Calculations on Zr$_{2}$VB$_{6}$ (P6/mmm) with r²SCAN yield a Drude plasma frequency of 3.60 eV, a Fermi velocity v$_{F}$ (rms) of 4.71 ×10⁵ m/s, a λ × ρ$_{0}$ of 19.5 ×10⁻¹⁶ Ω m², a minimum plasma frequency of 3.41 eV, an ω$_{p}$,max of 3.94 eV and a product of resistivity and electron mean free path along the most favourable axis of 15.6 ×10⁻¹⁶ Ω m². With PBEsol+U, we obtain for MnPd$_{3}$O$_{6}$ (Cmmm) a frequency of the strongest IR mode of 592 cm^-1, a band strength A of the most intense IR absorption of 1715 km/mol, a total integrated IR intensity of 3915 km/mol and a maximum polar LO phonon wavenumber of 702 cm^-1. Calculations on YScNi$_{2}$Sb$_{2}$ (Pm) with r²SCAN yield a hull distance of 14 meV/atom, a cohesive energy per atom of 4.73 eV atom⁻¹, a theoretical density of 6.86 g cm⁻³ and a formation energy with SOC of -0.972 eV atom⁻¹. With r²SCAN, we obtain for Ca2Ir2In3Ge (Cm) an average QTAIM atomic volume of Ca of 13.8 Å³, an average QTAIM atomic volume of Ir of 26.6 Å³, an average QTAIM atomic volume of In of 23.5 Å³ and an average QTAIM atomic volume of Ge of 19.9 Å³. With r²SCAN, we obtain for a-Hf$_{0.44}$Nb$_{0.3}$Zr$_{0.16}$Ta$_{0.1}$O$_{2.2}$ (remark: a learned potential made the glass) a static relative permittivity ε$_{r}$ of 20.935. With r²SCAN, we obtain for ScTi$_{2}$AlN (P4/mmm) a Fermi-level density of states of 0.77 per eV per atom. Calculations on IrCuAl$_{2}$ (Cmme) with r²SCAN yield a percentage lattice strain Δa/a at 1% volume dilatation of 0.33, a Δb/b (%) per 1% ΔV/V of 0.32 and a percentage change in lattice constant c for a volume change of 1% of 0.35. With HSE06, we obtain for HfTiRu$_{2}$ (Fm$\bar{3}$m) a N(E) within ~0.2 eV of E$_{F}$ of 0.164 states/eV per atom. With r²SCAN, we obtain for La2NiAu (Pmn21) an EFG tensor eigenvalue V$_{zz}$ for Ni of 3.26 ×10²¹ V/m², a η of the EFG at Ni of 0.87, a magnitude of C$_{Q}$(Ni) of 12.8 MHz and a highest nuclear quadrupole resonance frequency of nickel of 7.14 MHz. Calculations on ZrTi$_{3}$Fe$_{4}$Sb$_{4}$ (P$\bar{4}$3m) with r²SCAN yield an atomic volume of 18.4 Å^3/atom. With HSE06, we obtain for CsKCd$_{2}$As$_{2}$ (C2/m) a computed energy gap of 0.49 eV. Calculations on Zr$_{2}$MoPd (P4/mmm) with r²SCAN yield an average QTAIM atomic volume of Zr of 14.8 Å³, an average QTAIM atomic volume of Mo of 21.9 Å³ and an average QTAIM atomic volume of Pd of 22.7 Å³. Calculations on Co4Al13 (C2/m) with r²SCAN yield a mean interband ε″ (800–2500 nm) of 22. Calculations on Tl$_{2}$TiW$_{3}$O$_{12}$ (R$\bar{3}$m) with r²SCAN yield a minimum tungsten–oxygen bond distance d$_{min}$ of 1.87 Å, a minimum titanium–oxygen bond distance d$_{min}$ of 1.94 Å and a minimum thallium–oxygen bond distance d$_{min}$ of 2.98 Å. With HSE06, we obtain for the $\mathrm{B_{Ge}}$–$\mathrm{B_{Ge}}$ complex in germanium-I (remark: shallow levels aren't counted) an only stable defect charge of -2 e. Calculations on C18H12 (C2/c) with r²SCAN + spin-orbit coupling yield a valence-band spin splitting of 0.00 meV, a valence-band spin-splitting strength α$_{v}$ of 0.00 eV Å, a conduction-band spin splitting Δ$_{c}$ of 0.00 meV and a conduction-band spin-splitting constant α of 0.00 eV Å. With r²SCAN+rVV10 with HSE06 band edges, we obtain for the point defect $\mathrm{Te_{i}}$ in Cd$_{4}$Te$_{3}$Se (Pmm2) a number of unpaired electrons in the +2 charge state of 0.00, a number of unpaired electrons in the +1 charge state of 1 and a number of unpaired electrons in the 0 charge state of 0.00. With r²SCAN, we obtain for Sc3Rh3Ge2Si (P-62m) an ε″ (interband, 0.5 eV) of 18, an ε″ (interband, 0.75 eV) of 14, an ε″ (interband, 1 eV) of 19, an ε″ (interband, 1.25 eV) of 24, an ε″ (interband, 1.5 eV) of 22 and an ε″ (interband, 2 eV) of 12. With vdW-DF-cx, we obtain for SrAgIn (C2/m) a N(E) within ~0.2 eV of E$_{F}$ of 0.580 states/eV per atom. With r²SCAN+rVV10, we obtain for MgCdSeS (P3m1) (evaluated at temperature T = 300 K) a phonon frequency below which 50% of the heat is carried of 48 cm^-1 and a phonon frequency below which 90% of the heat is carried of 139 cm^-1. With r²SCAN+rVV10, we obtain for the (11$\bar{1}$) face of C$_{8}$H$_{8}$Br$_{2}$CoN$_{2}$S$_{2}$ (C2/c) (outermost layer H, subsurface H and C) a direction-averaged surface stress (tensile positive) of 0.0 N/m. With HSE06, we obtain for NaSbO2(OH)2 (P21/c) a computed energy gap of 3.81 eV. With r²SCAN+rVV10, we obtain for BiSb$_{3}$Te$_{3}$S$_{3}$ (Cm) an atomic volume of 29.8 Å^3/atom. With GW (G0W0 from HSE06), we obtain for KBiCl$_{6}$ (R$\bar{3}$m) a computed direct band gap of 3.519 eV.